Computed values

According to LDA, ordered AlAs₀.₈Sb₀.₂ (space group R3m, no. 160) has an average volume per atom of 23 A^3/atom.
According to r2SCAN, SrSc₄Ag₅ (space group P4/mmm, no. 123) has an elastic shear modulus of 28.1 GPa, a tensile modulus of 74.6 GPa, a Poisson's ratio of 0.33, a ρ_calc of 6.24 g/cm³, an incompressibility K of 72.0 GPa and an elastic anisotropy index Aᵁ of 0.38.
At the r2SCAN level, Hg₂In₃₀O₄₆(O₂) (space group P1, no. 1) shows a total magnetic moment per atom of 0.0 μB per atom.
According to r2SCAN, Mg₂NiGa₃ (space group Cmcm, no. 63) has a 44 component of the elastic stiffness tensor in Voigt notation of 45.7 GPa, a 55 component of the elastic stiffness tensor in Voigt notation of 22.1 GPa and a 66 component of the elastic stiffness tensor in Voigt notation of 36.8 GPa.
According to r2SCAN, In₅Sn₄Bi (space group P4/mmm, no. 123) has an In 5s orbital occupancy per atom of 1.4, an occupied In 5s band center relative to the Fermi level of -4.39 eV, an In 5p orbital occupancy per atom of 1.6, an occupied In 5p band center relative to the Fermi level of -4.07 eV, a Sn 5s orbital occupancy per atom of 1.6 and an occupied Sn 5s band center relative to the Fermi level of -6.48 eV.
At the r2SCAN level, Sc substituting for Ti in TiV5Pd2 (space group P-4m2) (1 in 4) shows a substitution energy of 0.7 eV.
According to r2SCAN, Cs₂AgH₃ (space group C2/c, no. 15) has an E_above_hull of 11 meV per atom, a cohesion energy of 2.05 eV/atom and a ρ_calc of 4.00 g/cm³.
At the r2SCAN level, Nb₅Rh₆Ga (space group Immm, no. 71) shows a real part of the dielectric constant at a wavelength of 633 nm of 0.30 and an absorptive part ε_2 of the complex permittivity for 633 nm light of 30.
At the r2SCAN level, SrLa3Cu4O10 (space group Pm) shows an orbital-resolved DOS at E_F for Sr 4d (eV⁻¹ per Sr atom) of 0.005, an orbital-resolved DOS at E_F for La 5d (eV⁻¹ per La atom) of 0.006, an orbital-resolved DOS at E_F for La 4f (eV⁻¹ per La atom) of 0.003, an orbital-resolved DOS at E_F for Cu 3d (eV⁻¹ per Cu atom) of 0.19 and an orbital-resolved DOS at E_F for O 2p (eV⁻¹ per O atom) of 0.082.
According to r2SCAN, La₃Sn₂O (space group Pnma, no. 62) has a ρλ along the worst axis of 445 ×10⁻¹⁶ Ω m².
At the r2SCAN level, CaPd₃Au (space group Imma, no. 74) shows a ⟨V_Bader⟩(Ca) of 13.4 Å³, a ⟨V_Bader⟩(Pd) of 18.8 Å³ and a ⟨V_Bader⟩(Au) of 23.8 Å³.
At the r2SCAN level, the neutral point defect V_N (site 1 of 4) in ordered Sc₀.₈₇₅Al₀.₁₂₅N (space group P2/m, no. 10) (cell size N_atoms = 32) shows an average nearest-neighbor outward relaxation at the defect site of 0.064 angstrom and a maximum atomic displacement in the host lattice of 0.074 angstrom.
According to r2SCAN, ordered Ba₀.₄Ca₀.₆ (space group Cmce, no. 64) has a formation energy per atom of 0.1 eV/atom.
According to HSE06, ordered Cs₀.₅K₁.₅NaBi (space group P3m1, no. 156) has a calculated E_g^dir of 0.44 eV and a calculated E_g (with SOC) of 0.00 eV.
At the r2SCAN+rVV10 with HSE06 band edges level, Fm-3m Ag(110) on P-4m2 AlGaAs2(112) [zincblende (110)], fit 2 (remark: this method failed a lab check: a barrier's change between two metals on one substrate) shows a Φ_Bn of 0.995 eV and a Φ_Bp of 0.755 eV.
At the r2SCAN level, a film of Ti₃AlC₂ on c-BN(110) shows an interfacial energy γ of 0.99 J/m2.
At the r2SCAN+rVV10 level, Ga(NO₂)(NO₃)₄(100) surface (space group C2, no. 5) shows a surface formation energy of 0.2 J/m2.
At the r2SCAN level, Be2PN3 (space group Cmc21) shows a phonon contribution to the Helmholtz free energy (T = 50 K) of 122 meV per atom, a phonon contribution to the Helmholtz free energy (T = 100 K) of 122 meV per atom, a phonon contribution to the Helmholtz free energy (T = 200 K) of 120 meV per atom, a phonon contribution to the Helmholtz free energy (T = 298 K) of 115 meV per atom, a phonon contribution to the Helmholtz free energy (T = 600 K) of 76 meV per atom and a phonon contribution to the Helmholtz free energy (T = 1000 K) of -24 meV per atom.
According to r2SCAN, Sc₅Ir₄Ag (space group P4/mmm, no. 123) has a L* (CIELAB colour) of 77, a CIELAB a* (+ red, − green) of 4, a CIELAB b* of 21 and a CIELAB chroma of 22.
According to HSEsol, FeCN₂ (space group Cmcm, no. 63) has a total magnetic moment per atom of 0.0 μB per atom.
At the r2SCAN level, WNi₅Ir₆ (space group Immm, no. 71) shows a saturation magnetization of 0.11 T and a spin polarization of the density of states at the Fermi level of -14 %.
At the r2SCAN+D3(BJ)-ATM level, SrMgSe₄ (space group I222, no. 23) shows an average volume per atom of 26 A^3/atom.
According to PET-OMAD-S (machine-learned potential), Ba2Cu2SSe2 (space group C2/m) has an average volume per atom of 24 A^3/atom.
According to r2SCAN+rVV10, ordered Hg₀.₁₂₅Cd₀.₈₇₅Te (space group F4̄3m, no. 216) has an E_above_hull of 2 meV per atom, a cohesion energy of 2.35 eV/atom, a ρ_calc of 6.02 g/cm³ and a formation energy with SOC of -0.466 eV/atom.
At the r2SCAN with spin–orbit coupling level, Ga23O27N5 (space group P1) shows a r2SCAN E_g w/ SOC of 1.46 eV.
According to r2SCAN with HSE06 band edges, Fe on Hf's site in Ba2HfTiO6 (space group P4mm) has a FWHM at 300 K of the luminescence from electron capture by a centre of charge 0 of 0.77 eV.
As measured, Na2SiO3 (Cmc21) has a refractive index of 1.52 (at 589 nm). At the HSE06 level, Na₂SiO₃ (space group Cmc2₁, no. 36) shows an optical dielectric constant of 2.27, a refraction index of 1.51, a double refraction of 0.016, a sub-gap reflectivity R of 0.041 and an electronic polarizability of 5.44 Å³ per formula unit.
At the RPA+ on r2SCAN's orbitals level, the Ti–vacancy pair moving on the Ga sublattice in Ga₂O₃ (β-phase, q = -2) (remark: this method missed its lab check) shows a migration energy barrier in the [0 1 0] direction of 2.54 eV.
At the r2SCAN level, LaNiPdSnAs (space group P4/nmm) shows an abs(C_Q) for As of 64.3 MHz and a max. NQR freq. (As) of 32.2 MHz.
According to r2SCAN, Ca₂Pt₃AuGe₄ (space group P4̄m2, no. 115) has a formation energy per atom of -0.7 eV/atom.
According to r2SCAN, Mg₅Ga₂Bi (space group I4/mcm, no. 140) has a 11 component of the elastic stiffness tensor in Voigt notation of 60.4 GPa, a 13 component of the elastic stiffness tensor in Voigt notation of 24.3 GPa, a 33 component of the elastic stiffness tensor in Voigt notation of 32.5 GPa, a 44 component of the elastic stiffness tensor in Voigt notation of 5.2 GPa and a 66 component of the elastic stiffness tensor in Voigt notation of 11.9 GPa.
In experiments on AgSbS2 (C2/c), the density is 5.25 g/cm³ (miargyrite, specific gravity of mineral). In experiments on AgSbS2 (phase not stated), the formation enthalpy is -103 kJ/mol (298 K, EMF). At the r2SCAN level, α-AgSbS₂ (space group C2/c, no. 15) shows an E_above_hull of 0.0 meV per atom, a cohesion energy of 3.09 eV/atom, a ρ_calc of 5.02 g/cm³ and a formation energy with SOC of -0.257 eV/atom.